IrSBr (Pmmn)
functional: r2SCAN + spin-orbit coupling
r2SCAN gap with the coupling: 0.41 eV

Si24TeSe47 (P1), (-211) surface
functional: r2SCAN+rVV10
surface energy: 0.14 J/m²

FeMgGeO<sub>4</sub> (Imma), at 300 kelvin
functional: r2SCAN+U
lattice thermal conductivity (a): 20 W/(m K)
lattice thermal conductivity (b): 22 W/(m K)
lattice thermal conductivity (c): 20 W/(m K)

FeTlNaCl<sub>5</sub> (C2/c)
functional: r2SCAN+U+rVV10
mean Bader basin volume (Na): 9.4 Å³
mean Bader basin volume (Tl): 32.7 Å³
mean Bader basin volume (Fe): 11.4 Å³
mean Bader basin volume (Cl): 34.8 Å³

V<sub>2</sub>Ti<sub>2</sub>GeSi (P4mm)
functional: MACE-MPA-0 (machine-learned potential)
volume: 14.7 Å³ per atom

Cr<sub>2</sub>W<sub>2</sub>CN<sub>3</sub> (P-6m2)
functional: optB86b-vdW
density of states within about 0.4 eV of the Fermi level: 0.576 states/eV per atom

SnPt<sub>2</sub>Y (P6<sub>3</sub>/mmc)
functional: r2SCAN meta-GGA
field gradient Vzz (Y): -3.96 ×10²¹ V/m²
field gradient's asymmetry (Y): 0.00
field gradient Vzz (Sn): 16.8 ×10²¹ V/m²
field gradient's asymmetry (Sn): 0.00

Na2CdPuS4 (P2/m)
functional: r2SCAN meta-GGA
electron density of states mass: 10 m_e
effective density of conduction states at 300 K: 8.4e+20 per cm³
distance to the next conduction band of its spin: 0.00 eV
hole mass: 1.8 m_e
hole density of states mass: 2.1 m_e
effective density of valence states at 300 K: 7.4e+19 per cm³

Ga<sub>2</sub>WTa<sub>2</sub> (P4/mbm)
functional: r2SCAN meta-GGA
permittivity at 633 nm (ε1): 4.0
permittivity at 633 nm (ε2): 19

monoclinic As<sub>2</sub>Te<sub>3</sub>, applied [001]–[010] shear of +4.5%
functional: rev-vdW-DF2
remark: doubtful: the gap is so narrow that the bands may be inverted
hole mass (harmonic mean over directions): 0.138 m_e
measured: unstrained As2Te3 (C2/m): hole mass = 0.5 m_e

GaIn<sub>2</sub>BN<sub>4</sub> (I-42m)
functional: DFT (PBEsol)
bulk modulus: 186 GPa

Ta<sub>3</sub>TiC<sub>2</sub>As<sub>2</sub> (P3m1)
functional: r2SCAN meta-GGA
shear modulus: 142 GPa
Young's modulus: 350 GPa
Poisson ratio: 0.23
density: 11.4 g/cm³
hydrostatic bulk modulus: 219 GPa
universal anisotropy index: 0.25

ZrCrCuSe<sub>4</sub> (Imma)
functional: HSE06 hybrid DFT
calculated least direct gap: 0.48 eV

GaNa<sub>2</sub>LuS<sub>4</sub> (I-4), using the LuAg<sub>2</sub>GaS<sub>4</sub> cell parameters
functional: DFT (PBEsol)
remark: without LO-TO splitting
highest zone-center phonon frequency: 381 cm⁻¹

CdAu2Sn (Fm-3m)
functional: DFT (PBEsol)
lowest optical phonon at the zone centre (negative if imaginary): 60.94 cm⁻¹

C16H22Br6F2N2Si (P-1)
functional: BEEF-vdW
calculated band gap: 2.29 eV

RuNiAl2 (P4/mmm)
functional: HSE12
calculated band gap: 0.00 eV

CdCs<sub>2</sub>PH (P2<sub>1</sub>/m)
functional: r2SCAN+rVV10
energy above hull: 32 meV/atom
cohesive energy: 2.14 eV/atom
density: 4.27 g/cm³

SnIn<sub>2</sub>Ba<sub>2</sub>N<sub>4</sub> (R-3m)
functional: r2SCAN meta-GGA
formation energy: -0.26 eV per atom

ordered Hf<sub>0.5</sub>Zr<sub>0.5</sub>O<sub>2</sub> (Pc), strontium dopant on a hafnium site paired with a gallium dopant on a hafnium site, ordered alloy structure
functional: HSE06 hybrid DFT
net spin moment (charge -3): 0 μB

SnCu<sub>5</sub> (F-43m)
functional: r2SCAN meta-GGA
reflectance (450 nm): 63 %
reflectance (550 nm): 63 %
reflectance (633 nm): 70 %
reflectance (650 nm): 70 %

HfYN<sub>2</sub> (R-3m)
functional: r2SCAN meta-GGA
daylight through a 10 nm film: 89 %
width of hyperbolic range: 0.00 eV
mean interband ε2 from 800 to 2500 nm: 5.6

Zn<sub>2</sub>Ir<sub>3</sub>Ti (Cmmm)
functional: r2SCAN meta-GGA
interband ε2 (0.5 eV): 25
interband ε2 (0.75 eV): 15
interband ε2 (1 eV): 17
interband ε2 (1.25 eV): 22
interband ε2 (1.5 eV): 23
interband ε2 (2 eV): 22

Sn<sub>3</sub>ZnY<sub>4</sub> (Pmm2)
functional: r2SCAN meta-GGA
states at the Fermi level per eV per atom of its element (Y 4d): 0.96
states at the Fermi level per eV per atom of its element (Zn 3d): 0.013
states at the Fermi level per eV per atom of its element (Sn 5s): 0.007
states at the Fermi level per eV per atom of its element (Sn 5p): 0.22

base-centered orthorhombic (BCO) TiNi, (001)-plane biaxial strain: -1%
functional: DFT (PBEsol)
lowest optical phonon at the zone centre (negative if imaginary): 157.2 cm⁻¹

Cd<sub>2</sub>NaRb<sub>3</sub>F<sub>9</sub> (P-3m1)
functional: r2SCAN meta-GGA
magnetisation: 0.047 T
spin polarisation at Fermi level: -100 %

Mo<sub>3</sub>Nb<sub>2</sub>Ta (P4/mmm)
functional: DFT (PBEsol)
resistivity at 300 K: 4.5 μΩ cm

alpha-quartz SiO2 (P3221), C on O's site next to interstitial K
functional: HSE06 hybrid DFT
remark: C_O–K_i(+3) may not be converged; C_O–K_i(+2) may not be converged; the host may rearrange around C_O–K_i(+3)
transition level above valence band (+3/+2): 0.92 eV
transition level below conduction band (+3/+2): 6.86 eV

CoPt3 (P-6m2)
functional: r2SCAN meta-GGA
colour CIELAB (L*): 85
colour CIELAB (a*): 1
colour CIELAB (b*): 1
colour CIELAB (C*): 2

AlSrGeF (P4/nmm)
functional: r2SCAN meta-GGA
remark: may be too low, without LO-TO splitting
highest phonon frequency: 367 cm-1

AlPt<sub>5</sub>Mg<sub>4</sub> (P4/mmm)
functional: PET-OMAD-S (machine-learned potential)
remark: without LO-TO splitting
highest zone-center phonon frequency: 333 cm⁻¹

Al<sub>2</sub>Pd<sub>4</sub>HfY (P-6m2)
functional: r2SCAN meta-GGA
elastic constant (C11): 205 GPa
elastic constant (C12): 115 GPa
elastic constant (C13): 93.7 GPa
elastic constant (C33): 187 GPa
elastic constant (C44): 40.5 GPa